Computed values

Calculations on Pb$_{2}$PdCl$_{6}$ in No. 14 with r²SCAN+rVV10 yield an elastic stiffness constant C$_{44}$ of 20.0 GPa, an elastic stiffness constant C$_{55}$ of 14.8 GPa, an elastic stiffness constant C$_{66}$ of 17.6 GPa, an elastic stiffness constant C$_{15}$ of -4.5 GPa, an elastic stiffness constant C$_{25}$ of 2.9 GPa and an elastic stiffness constant C$_{35}$ of 0.8 GPa.